Calculated properties

formula & symmetry & case & functional & volume [Å³ per atom] \\
\hline
cubic K$_{4}$ClF$_{3}$ & Pm$\bar{3}$m & - & DFT-PBE & 23.9 \\
B3 beryllium telluride & - & at a pressure of 6 GPa & DFT-PBEsol & 20.3 \\
Ca2NbO3N & Pca21 & - & r2SCAN+rVV10 & 13.4 \\
rhombohedral Mg$_{3}$N$_{2}$ (magnesium nitride) & R$\bar{3}$c & - & DFT-PBE & 12.3 \\